First-principles data

Crystal & Space group & Case & Method & S (600 K, doping 1e+18 cm⁻³) [μV/K] & S (600 K, doping 1e+19 cm⁻³) [μV/K] & S (600 K, doping 1e+20 cm⁻³) [μV/K] & S (600 K, doping 1e+21 cm⁻³) [μV/K] \\
\hline
Ca3AsBr3 & No. 221 & free carriers (electrons) & r2SCAN + spin-orbit coupling & -613 & -415 & -224 & -79 \\
Cs2LiScI6 & No. 164 & p-type transport & r2SCAN + spin-orbit coupling & 707 & 509 & 315 & 144 \\